Computed values

We ran r2SCAN meta-GGA on Ca6AgIn2 (No. 136) and found that its mean Bader atomic volume of calcium is 18.5 Å³, its mean Bader atomic volume of silver is 37.6 Å³ and its mean Bader atomic volume of indium is 67.3 Å³.
We ran the study of doping limits (r2SCAN, against HSE06's band edges) on LiNbO3-type MgGeO3 and found that its p-type Fermi-level pinning energy above the valence-band maximum is 2.23 eV and its n-type Fermi-level limit below EC is 0.42 eV.
We ran r2SCAN meta-GGA on ZnSnGe2O6 (No. 15) and found that its mean Bader atomic volume of zinc is 11.1 Å³, its mean Bader atomic volume of tin is 23.0 Å³, its mean Bader atomic volume of germanium is 8.0 Å³ and its mean Bader atomic volume of oxygen is 16.0 Å³.
We ran LAK on chalcopyrite AgGaTe2 and found that its formation energy per atom is -0.39 eV atom⁻¹. Measurements on it find a formation enthalpy of -140.2 kJ/mol.
When CaRhPtGa2 (P4/nmm) is calculated with r2SCAN meta-GGA, the unscreened plasma energy of the conduction electrons is 4.63 eV, the lowest bare plasma energy over all polarisations is 3.52 eV, the lowest-energy plasmon is 13.12 eV, the −ε1/ε2 at 633 nm is 0.51, the solar-weighted absorptance of an optically thick sample is 36 % and the luminous transmittance of a 10 nm thick film is 26 %.
We ran r2SCAN meta-GGA on Ga2AlPTe3 (No. 8) and found that its mass density is 4.927 g/cc, its mean NN distance is 2.495 angstrom, its lattice parameter a is 13.58 angstrom, its unit cell dimension b is 4.068 angstrom, its cell length c is 7.169 angstrom and its conventional-cell β is 99.00 degrees.
When the (010) surface of Zr2CoGe2 (No. 12) (thickness t = 5.9 Å) is calculated with HSE06 hybrid DFT, the DOS near EF (about ±0.2 eV) is 0.600 states/eV per atom.
We ran r2SCAN+U+rVV10 on MoSeCl3 (No. 15) (for T = 300 K) and found that its frequency ω at which the normalized cumulative κL reaches 50% is 27 cm^-1 and its frequency ω at which the normalized cumulative κL reaches 90% is 77 cm^-1.